Computed values

Crystal	Space group	Case	Functional	Remark	Thermopower S with 1e+18 carriers/cm³ at 600 K [μV/K]	Thermopower S with 1e+19 carriers/cm³ at 600 K [μV/K]	Thermopower S with 1e+20 carriers/cm³ at 600 K [μV/K]	Thermopower S with 1e+21 carriers/cm³ at 600 K [μV/K]
triclinic NaI·2H2O	P-1	positive charge carriers (holes)	r²SCAN+SOC	-	775	576	378	175
cubic HfRhBi	F-43m	positive charge carriers (holes)	HSE06+SOC	-	589	393	205	73
Ir2S3	Pbcn	holes	r²SCAN+SOC	The undoped crystal's own electrons and holes change the coefficient by 10 μV/K or more up to 10¹⁸ per cm³ at 900 K, and the second set's often at heavier doping and lower temperature too. Those values hang on the gap, and on giving electrons and holes the same relaxation time. r2SCAN usually makes a gap too narrow	613	417	236	118
IrSbP	P21/c	electrons	r²SCAN+SOC	The undoped crystal's own electrons and holes change the coefficient by 10 μV/K or more up to 10¹⁸ per cm³ at 900 K, and the second set's often at heavier doping and lower temperature too. Those values hang on the gap, and on giving electrons and holes the same relaxation time. r2SCAN usually makes a gap too narrow. HSE06 gives these bands a gap of 1.39 eV	-724	-526	-331	-160
Pb2AuI7	P-1	holes	r²SCAN+SOC	The undoped crystal's own electrons and holes change the coefficient by 10 μV/K or more up to 10¹⁸ per cm³ at 600 K and up to 10¹⁹ at 900 K, and the second set's often at heavier doping and lower temperature too. Those values, of which some even have their sign reversed, hang on the gap, and on giving electrons and holes the same relaxation time. r2SCAN usually makes a gap too narrow. HSE06 gives these bands a gap of 1.29 eV	687	529	334	151
orthorhombic Cs2LiAsO4	Cmc2_1	positive charge carriers (holes)	HSE06+SOC	The holes are so heavy that they may hop rather than move in bands, which the calculation assumes	824	626	428	230
cubic Sr2AuAs	Fm-3m	positive charge carriers (holes)	r²SCAN+SOC	The undoped crystal's own electrons and holes change the coefficient by 10 μV/K or more up to 10¹⁸ per cm³ at 600 K and up to 10¹⁹ at 900 K, and the second set's often at heavier doping and lower temperature too. Those values hang on the gap, and on giving electrons and holes the same relaxation time. r2SCAN usually makes a gap too narrow. HSE06 gives these bands a gap of 0.72 eV	553	386	208	101
orthorhombic Sc3IrC4	Immm	electron transport	r²SCAN+SOC	The undoped crystal's own electrons and holes change the coefficient by 10 μV/K or more up to 10²¹ per cm³ at 300 K, up to 10²¹ at 600 K and up to 10²¹ at 900 K, and the second set's often at heavier doping and lower temperature too. Those values, of which some even have their sign reversed, hang on the overlap, and on giving electrons and holes the same relaxation time. r2SCAN can close a real gap	15	15	15	17
triclinic lanthanum dimolybdate (La2Mo2O9)	P1	electron transport	HSE06+SOC	The electrons are so heavy that they may hop rather than move in bands, which the calculation assumes	-737	-538	-340	-136
tetragonal NiSi3P4	I-42m	electron transport	r²SCAN+SOC	The undoped crystal's own electrons and holes change the coefficient by 10 μV/K or more up to 10¹⁹ per cm³ at 600 K and up to 10²⁰ at 900 K, and the second set's often at heavier doping and lower temperature too. Those values hang on the gap, and on giving electrons and holes the same relaxation time. r2SCAN usually makes a gap too narrow. HSE06 gives these bands a gap of 0.90 eV	-114	-401	-244	-99
orthorhombic scandium sesquisulfide (Sc2S3)	Fddd	electron transport	r²SCAN+SOC	-	-618	-420	-229	-71
triclinic Ca(HSeO3)2·H2O	P-1	positive charge carriers (holes)	HSE06+SOC	The holes are so heavy that they may hop rather than move in bands, which the calculation assumes	761	563	364	157
Zn4In2O7	P63/mmc	holes	r²SCAN+SOC	The undoped crystal's own electrons and holes change the coefficient by 10 μV/K or more up to 10¹⁸ per cm³ at 900 K, and the second set's often at heavier doping and lower temperature too. Those values hang on the gap, and on giving electrons and holes the same relaxation time. r2SCAN usually makes a gap too narrow	780	581	384	196
HoPtSb	F-43m	electrons	r²SCAN+SOC	The undoped crystal's own electrons and holes change the coefficient by 10 μV/K or more up to 10¹⁸ per cm³ at 600 K and up to 10¹⁹ at 900 K, and the second set's often at heavier doping and lower temperature too. Those values hang on the gap, and on giving electrons and holes the same relaxation time. In the DFT code and without spin-orbit coupling, HSE06 gives these bands a gap of 0.74 eV	-137	-218	-219	-126
ZnGeAsP	I212121	holes	r²SCAN+SOC	The undoped crystal's own electrons and holes change the coefficient by 10 μV/K or more up to 10¹⁸ per cm³ at 900 K, and the second set's often at heavier doping and lower temperature too. Those values hang on the gap, and on giving electrons and holes the same relaxation time. r2SCAN usually makes a gap too narrow. HSE06 gives these bands a gap of 1.60 eV	576	381	204	79
hexagonal ordered MoSe1.5S0.5	P-6m2	electron transport	r²SCAN+SOC	The undoped crystal's own electrons and holes change the coefficient by 10 μV/K or more up to 10¹⁸ per cm³ at 600 K and up to 10¹⁹ at 900 K, and the second set's often at heavier doping and lower temperature too. Those values hang on the gap, and on giving electrons and holes the same relaxation time. r2SCAN usually makes a gap too narrow	-247	-325	-141	-18